Simulation summary

cadmium(II) telluride in R-3m, #166
functional: r²SCAN+rVV10
bulk modulus: 15.2 GPa
lab value: CdTe (4-coordinated): bulk modulus = 42 GPa

Ni5(SeO3)4Br2 in P-1, #2, T/K = 300
functional: r²SCAN+U
third-order force as a percentage of the second-order force for classical thermal displacements: 15
four-phonon scattering as a percentage of all scattering of heat-carrying phonons: 12
tunnelling contribution as a percentage of thermal conductivity: 13

Li6H5F in C2/m
functional: HSEsol
theoretical energy gap: 4.84 eV

FeRu3P4 in C2, #5
functional: r²SCAN
vt (polycrystal): 2.551 km s⁻¹
elastic-constant Debye temperature TD: 363.6 K